Simulation summary

At the r2SCAN level, Rb3Gd(PO4)2 in P-3m1 shows a volume of 16.5 Å³ per atom.
At the r2SCAN level, the barium fluoride BaF4 in P2_1/m, #11 shows an elastic constant (C44) of 12.8 GPa, an elastic constant (C55) of 47.7 GPa, an elastic constant (C66) of 25.6 GPa, an elastic constant (C15) of 37.3 GPa, an elastic constant (C25) of -8.7 GPa and an elastic constant (C35) of 9.3 GPa.
At the PBEsol level, MgS3Te2Zn4 in Imm2, #44 (uniaxial strain ε = +2% along [100]) shows a lowest optical phonon at the zone centre (negative if imaginary) of 39.01 cm⁻¹.
At the r²SCAN+rVV10 with HSE06 band edges level, GeS(001) grown on Bi4Ge3O12(100) shows a valence offset (film less substrate) of 2.84 eV.
According to Eliashberg theory (on r²SCAN's linear response, with PBEsol's spin-orbit correction), AsSc2Te in R-3m, #166 has a Sommerfeld coefficient γ in r2SCAN, with any correction for spin-orbit coupling of 5.67 mJ/(mol K²), a superconducting temperature by anisotropic Eliashberg theory in r2SCAN, with any correction for spin-orbit coupling of 0.0 K, an electron-phonon coupling λ of 0.26, a superconducting temperature by isotropic Eliashberg theory in r2SCAN, with any correction for spin-orbit coupling of 0.0 K, a product of λ and the phonons' mean square energy in r2SCAN, with any correction for spin-orbit coupling of 123 meV² and a logarithmic mean energy of the phonons that couple in r2SCAN, with any correction for spin-orbit coupling of 19.5 meV.
According to LDA (VWN), the tantalum niobium selenide TaNb3Se2 in P4mm, #99 has a density of states within about 0.2 eV of the Fermi level of 0.635 states/eV per atom.
According to PET-MAD-S 1.6+D3(BJ) (machine-learned potential), CsRbBr2 in P4/mmm has a mean lattice thermal conductivity at 300 K of 0.910 W/(m K), a lattice thermal conductivity across the c axis at 300 K of 0.961 W/(m K), a lattice thermal conductivity along the c axis at 300 K of 0.809 W/(m K) and a mean lattice thermal conductivity at 300 K with a single isotope of each element of 0.913 W/(m K).
At the HSE06 with spin–orbit coupling level, holes in H8KN3 in C222_1, #20 shows a Seebeck coefficient at 600 K (doping 1e+18 per cm³) of 807 μV/K, a Seebeck coefficient at 600 K (doping 1e+19 per cm³) of 609 μV/K, a Seebeck coefficient at 600 K (doping 1e+20 per cm³) of 410 μV/K and a Seebeck coefficient at 600 K (doping 1e+21 per cm³) of 211 μV/K.
At the r2SCAN level, the La-Co-Sn-Bi compound La4CoSnBi in Cmcm, #63 shows a volume of 32.0 Å³ per atom.
At the r²SCAN+rVV10 and r²SCAN level, the strontium calcium telluride Sr5Ca3Te8 in R-3m, #166 shows an electron Frohlich coupling of 1.29, an electron polaron binding of 30 meV, an electron polaron mass of 0.47 m_e, a hole Frohlich coupling of 1.48, a hole polaron binding of 35 meV and a hole polaron mass of 0.75 m_e.
At the r²SCAN+U level, a neutral O-site vacancy in perovskite FeO3Y (lattice site 8d, (x, y, z) = (0.2, 0.56, 0.69), μ_O at the O-rich limit) shows a change of net moment of 0.0 μB.
According to r²SCAN+rVV10, amorphous Al0.59Ge0.41Ox (remark: a learned potential made the glass; this method failed its lab check; its conductivities tend to be low) has a Allen-Feldman thermal conductivity (100 K) of 0.444 W/(m K), a Allen-Feldman thermal conductivity (150 K) of 0.643 W/(m K), a Allen-Feldman thermal conductivity (200 K) of 0.788 W/(m K), a Allen-Feldman thermal conductivity (250 K) of 0.893 W/(m K), a Allen-Feldman thermal conductivity (400 K) of 1.07 W/(m K) and a Allen-Feldman thermal conductivity (500 K) of 1.13 W/(m K).
At the r²SCAN+U level, the cesium vanadium tungsten oxide CsV2WO8 in P-3m1, #164 shows a reflectance (450 nm) of 12 %, a reflectance (550 nm) of 8 %, a reflectance (633 nm) of 6 % and a reflectance (650 nm) of 6 %.
According to r2SCAN, the iron nickel ruthenium germanide FeNiRuGe in F-43m, #216 has an electrons per atom (filled shells, Ge 4s) of 1.4, a band centre from the Fermi level (filled shells, Ge 4s) of -10.47 eV, an electrons per atom (filled shells, Ge 4p) of 3.1 and a band centre from the Fermi level (filled shells, Ge 4p) of -5.07 eV.
According to r²SCAN+rVV10, C12H8Br2CuN2O5 in P-1, #2 has a mean Bader basin volume (N) of 12.3 Å³, a mean Bader basin volume (H) of 4.7 Å³, a mean Bader basin volume (Cu) of 10.7 Å³, a mean Bader basin volume (C) of 9.0 Å³, a mean Bader basin volume (O) of 17.0 Å³ and a mean Bader basin volume (Br) of 32.7 Å³.
At the r2SCAN level, Hf2ZnN in P63/mmc shows a field gradient Vzz (Hf) of 9.21 ×10²¹ V/m², a field gradient's asymmetry (Hf) of 0.00, a quadrupole coupling size (Hf) of 751 MHz, a highest NQR line (Hf) of 161 MHz, a field gradient Vzz (Zn) of -11.5 ×10²¹ V/m² and a field gradient's asymmetry (Zn) of 0.00.